DFT results

LiBeGe₁₄Bi (space group F4̄3m) by r2SCAN meta-GGA → volume of the unit cell (Z = 4) 1512 Å³, volume per atom 22.24 Å³
Nb-Mo compound NbMo₃ (space group Immm) by r2SCAN meta-GGA → volume of the unit cell (Z = 2) 129.4 Å³
ordered Sn₀.₅Si₂.₅C (space group Amm2) by DFT (PBEsol) → volume of the unit cell 251.8 Å³, number of atoms in the cell 16
InNa3Se2 (space group Pmmm) by DFT-LDA (remark: doubtful: the k-mesh, or the interpolation on it, may be too coarse) → volume of the unit cell 174.7 Å³, number of atoms in the cell 6, volume per atom 29.12 Å³
Ta-Mo-Ni-Al compound TaMoNiAl (space group F4̄3m) by vdW-DF-C09 → volume of the unit cell 232.5 Å³, number of formula units Z 4
Zr-Ta-Zn compound Zr₅TaZn₄ (space group P4/mmm) by MACE-MPA-0 (machine-learned potential) → volume of the unit cell (Z = 1) 190.6 Å³
Li₂ZnSiSe₄ (space group I4̄) by PET-MAD-S 1.6 (machine-learned potential) → volume of the unit cell 363.5 Å³, number of formula units Z 2, volume per atom 22.72 Å³
Cs₂₀BiAs₃S₁₆F₈ (space group Amm2) by HSEsol → volume of the unit cell 3433 Å³, number of formula units Z 2